Within PET-OMAD-S (machine-learned potential), α-Sn (Fd-3m) (+4.5% shear strain between [110] and [001]) is found to have an energy relative to the unstrained cell of 5.026 meV/atom and a shear stress of 1.013 GPa. Al1 B1 N2 (P-4m2) (-1% biaxial strain in the (001) plane) was studied in rSCAN, where its energy relative to the unstrained cell equals 2.997 meV/atom and its mean in-plane stress, positive in tension equals -5.651 GPa. Pb5 S2 Se2 Te1 (C2/m) (-2.25% uniaxial strain along [010]) was studied in PET-OMAD-S (machine-learned potential), where its energy relative to the unstrained cell equals 5.996 meV/atom and its uniaxial stress, positive in tension equals -3.138 GPa. ordered PbSe0.5Te0.5 (P4/nmm) (+2.4% biaxial strain in the (001) plane) was studied in PET-OMat-S (machine-learned potential), where its energy relative to the unstrained cell equals 11.66 meV/atom and its mean in-plane stress, positive in tension equals 2.206 GPa. B20 CrSi (+3% biaxial strain in the (111) plane, other dimensions held) was studied in DFT-r2SCAN (remark: doubtful), where its energy relative to the unstrained cell equals 32.84 meV/atom. Sr2AuAsO6 (C2/m) (-0.75% biaxial strain in the (010) plane) was studied in MACE-MPA-0 (machine-learned potential), where its energy relative to the unstrained cell equals 0.847 meV/atom and its mean in-plane stress, positive in tension equals -1.316 GPa. Within PET-OMat-S (machine-learned potential), Al2 C2 Sr1 (P-3m1) (+0.5% biaxial strain in the (0001) plane) is found to have an energy relative to the unstrained cell of 0.623 meV/atom and a mean in-plane stress, positive in tension of 1.365 GPa. Within DFT-HSE06, Ga1 Hf2 N1 (P6_3/mmc) (+1.5% uniaxial strain along [1-100]) is found to have an energy relative to the unstrained cell of 2.765 meV/atom and a uniaxial stress, positive in tension of 3.842 GPa. Within PET-OMat-S (machine-learned potential), AgIr7 (P4/mmm) (-1.5% biaxial strain in the (110) plane) is found to have an energy relative to the unstrained cell of 9.861 meV/atom and a mean in-plane stress, positive in tension of -7.333 GPa. Ca1 O4 W1 (P2/c) (+0.8% biaxial strain in the (100) plane) was studied in DFT-PBEsol, where its energy relative to the unstrained cell equals 0.811 meV/atom and its mean in-plane stress, positive in tension equals 1.266 GPa. CsRbPb2STe2 (Cm) (+3.6% shear strain between [001] and [010]) was studied in DFT-PBEsol, where its energy relative to the unstrained cell equals 0.956 meV/atom and its shear stress equals 0.192 GPa. Within MACE-MPA-0 (machine-learned potential), As1 Pd2 Rh2 Sb1 (P4mm) (+2% uniaxial strain along [110], other dimensions held) is found to have an energy relative to the unstrained cell of 3.686 meV/atom and a uniaxial stress, positive in tension of 3.346 GPa. MgZn2SSe2 (I-4m2) (+3% biaxial strain in the (100) plane) was studied in DFT-r2SCAN, where its energy relative to the unstrained cell equals 14.46 meV/atom and its mean in-plane stress, positive in tension equals 3.422 GPa. As3 Ga5 In3 Sb5 (Pmm2) (+1% biaxial strain in the (100) plane) was studied in vdW-DF2, where its energy relative to the unstrained cell equals 1.438 meV/atom and its mean in-plane stress, positive in tension equals 0.731 GPa. Within MACE-MPA-0 (machine-learned potential), SC16 GaAs (Pa-3) (+2% uniaxial strain along [110]) is found to have an energy relative to the unstrained cell of 2.170 meV/atom and a uniaxial stress, positive in tension of 1.581 GPa. ordered Ge0.75Si0.25 (R3m) (+2% biaxial strain in the (0001) plane) was studied in Tersoff (force field), where its energy relative to the unstrained cell equals 10.13 meV/atom and its mean in-plane stress, positive in tension equals 3.585 GPa.